First-principles data

r2SCAN meta-GGA predicts that Ca₄CuGa intermetallic [I422, #97] has an Im ε_inter at ħω = 0.5 eV of 107, an Im ε_inter at ħω = 0.75 eV of 36, an Im ε_inter at ħω = 1 eV of 24, an Im ε_inter at ħω = 1.25 eV of 18, an Im ε_inter at ħω = 1.5 eV of 10 and an Im ε_inter at ħω = 2 eV of 7.0.
r2SCAN meta-GGA gives nickel rhodium platinum germanide (Ni₂RhPtGe₂) [P4mm, #99] a Ni 3d partial density of states at the Fermi level per eV per Ni atom of 0.57, a Rh 4d partial density of states at the Fermi level per eV per Rh atom of 0.51, a Pt 5d partial density of states at the Fermi level per eV per Pt atom of 0.17, a Ge 4s partial density of states at the Fermi level per eV per Ge atom of 0.052 and a Ge 4p partial density of states at the Fermi level per eV per Ge atom of 0.19.
DFT (PBEsol) gives MnNi5P [P4/mmm] a lowest optical phonon frequency at Γ (imaginary shown as negative) of 154.1 1/cm.
r2SCAN meta-GGA gives silver copper oxide (Ag₂Cu₂O₃) [I4₁/amd, #141] (absolute temperature 600 K) a cutoff frequency for 50% of the phonon heat transport of 93 1/cm and a cutoff frequency for 90% of the phonon heat transport of 278 1/cm.
r2SCAN meta-GGA predicts that the (0001) surface plane of titanium chromium carbide (TiCrC₂) [P6₃/mmc, #194] (outermost layer half a plane of Ti, subsurface C) has a direction-averaged surface stress (tensile positive) of 2.1 N/m.
r2SCAN meta-GGA gives ruthenium sulfide (RuS₂) [Pnnm, #58] a Ru 4d PDOS per atom integrated over occupied states of 7.1, a mean energy of the filled ruthenium 4d states measured from the valence band edge of -2.18 eV, a S 3p PDOS per atom integrated over occupied states of 4.2 and a mean energy of the filled sulfur 3p states measured from the valence band edge of -4.68 eV.
PBEsol+DMFT gives Pt3Co2 [Cmmm] a maximum dynamically screened moment of a d shell in the paramagnetic state of 1.351 μ_B, a maximum equal-time d-shell moment of 1.819 μ_B and a quasi-particle mass in units of the bare band mass of 2.637.
r2SCAN+rVV10 predicts that CdSbSe₂Cl [C2/m, #12] has an electric field gradient Vzz at Sb of -18.0 ×10²¹ V/m², a Sb quadrupolar asymmetry parameter ηQ of 0.05, a magnitude of CQ(Sb) of 236 MHz, a max. NQR freq. (Sb) of 70.9 MHz, an electric field gradient Vzz at Cl of -7.59 ×10²¹ V/m² and a Cl quadrupolar asymmetry parameter ηQ of 0.58.
r2SCAN+rVV10 shifted to the HSE06 gap gives SnCeAsN [R3̄m, #166] a refractive index extrapolated to infinite wavelength of 4.32, an ε_inf of 18.6, a refractive index at 589 nm of 4.18, a long-wavelength birefringence of 0.566, a birefringence Δn at 589 nm of 0.072 and a direct absorption onset at α = 1 μm⁻¹ of 0.73 eV.
r2SCAN+rVV10 predicts that PdBi₃ intermetallic [Im3̄, #204] has a shear modulus G of 21.7 GPa, a modulus of elasticity of 58.9 GPa, a Poisson's ratio of 0.36, a crystal density of 10.3 g/cm^3, a K of 69.0 GPa and an elastic anisotropy index Aᵁ of 0.51.
r2SCAN meta-GGA gives MgZrIrCu [F-43m] (remark: metallic, and in good metals electrons carry most of the heat) a B/G of 3.12, a compressional wave velocity of 4.69 km/s, a transverse sound velocity of 2.22 km/s, a Debye velocity of 2.50 km/s, a TD of 294 K and a minimum lattice thermal conductivity of 0.79 W/(m K).
DFT (PBEsol) predicts that chromium copper zinc nitride (CrCu₂ZnN) [P4/mmm, #123] (-1.5% (001) biaxial strain) has a density of states N(E) averaged over approximately EF ± 0.2 eV of 0.503 states/eV per atom, a spin polarization near EF of 30.28 %, a largest single-site spin moment (m_max) of 1.330 μ_B, a magnetocrystalline anisotropy per atom (positive favours an easy axis over an easy plane) of -0.024 meV/atom, an E_MCA/V (easy axis positive) of -0.350 MJ/m³ and an orbital magnetic moment of the most magnetic element of -0.009 μ_B.